DFT results

PtGa₂SiS₆ (space group P2₁/c, #14) was studied in r2SCAN+rVV10, where its volume equals 20.7 Å³ per atom. Sc3HfSb2C2 (space group P3m1) was studied in SevenNet-l3i5 (machine-learned potential), where its volume equals 18.1 Å³ per atom. Within r2SCAN+rVV10, KAlMo₂O₈ (space group P-3m1, #164) is found to have a volume of 15.2 Å³ per atom. Co₃Ni (space group P4/mmm, #123) was studied in r2SCAN, where its volume equals 10.7 Å³ per atom. Within PET-OMat-S (machine-learned potential), Si3As4 (space group P-43m) is found to have a volume of 22.1 Å³ per atom. Within CHGNet 0.3.0 (machine-learned potential), CrGeAl₂ (space group I4/mmm, #139) (under an applied pressure of 5 GPa) is found to have a volume of 13.8 Å³ per atom. Sr2FeOsO6 (space group Fm-3m) was studied in r2SCAN+U, where its volume equals 12.2 Å³ per atom. Hf5ZrC4 (space group C2/m) was studied in r2SCAN, where its volume equals 15.0 Å³ per atom.